DFT results

| Crystal | Space group | Functional | Remark | Result |
|---|---|---|---|---|
| Pt2FeAl | No. 47 | r2SCAN | - | net magnetic moment per f.u. 0.00 μ_B |
| Bi17W3O33 | P1 | r2SCAN+U | - | total spin moment 1.00 μB/formula unit |
| Mg2SnMoSe6 | No. 11 | r2SCAN+rVV10 | - | total magnetic moment per formula unit 0.00 μB |
| V2Mn4BeAl | No. 129 | r2SCAN | - | net moment per formula unit 8.1 μB |
| CdFeF5 | P21/c | r2SCAN | - | total spin moment 0.00 μB/formula unit |
| PbZnInF7 | No. 1 | HSE06 | - | total spin moment 0.00 μB/formula unit |
| K2Nd3Te2Se2S | R3m | r2SCAN+rVV10 | 4f moments left out | magnetic moment 0.00 μB per formula unit |
| Ni2As | Cmc21 | r2SCAN | - | total magnetic moment per formula unit 0.00 μB |
| Pb4MnTe5 | No. 164 | r2SCAN | - | total magnetic moment per formula unit 0.00 μB |
| C30H15IN9 | P1 | vdW-DF2 | another spin order may be lower | magnetic moment per formula unit 0.88 μB |
| Nb12Mn3Ru | No. 221 | r2SCAN | - | magnetic moment 1.20 μB per formula unit |
| Fe4ZnB4 | Immm | r2SCAN | - | total spin moment 7.49 μB/formula unit |
| Ca3Ni8Pt | R-3m | r2SCAN | the magnetic order is undecided | total spin moment 3.18 μB/formula unit |
| Ruddlesden-Popper Ba2ZrO4 | No. 139 | PBEsol | - | net magnetic moment 0.00 μB/formula unit |
| UGe2 | No. 65 | r2SCAN | other calculations of this phase find no net moment | net magnetisation 2.08 μB per formula unit |
| MnPdAl2 | No. 123 | r2SCAN | - | total magnetic moment 3.25 μB per formula unit |
| WMoP2N2 | No. 26 | HSE06 | - | net magnetisation 0.00 μB per formula unit |
| YS2 | No. 14 | r2SCAN+rVV10 | - | total spin moment 0.00 μB per formula unit |
| Sr6ZrTi3Tc2O18 | No. 12 | r2SCAN+U | - | net magnetic moment per f.u. 0.00 μ_B |
| NaMnSeS | Pmmn | r2SCAN | - | total spin moment 0.00 μB per formula unit |
| Fe8Ag | No. 139 | PBEsol | another spin order may be lower | net magnetic moment 19.70 μB/formula unit |
| AgIn3Sb2Se2 | No. 115 | r2SCAN+rVV10 | - | total magnetic moment 0.00 μB per formula unit |
| KScW2O8 | No. 13 | r2SCAN | - | magnetic moment per formula unit 0.00 μB |
| Ta2Ga5Al | P21 | r2SCAN+rVV10 | - | net magnetic moment 0.00 μB/formula unit |